At the vdW-DF3-opt1 level, LaCuZnGa2 in I-4m2 shows a volume of the unit cell (10 atoms) of 184.3 Å³.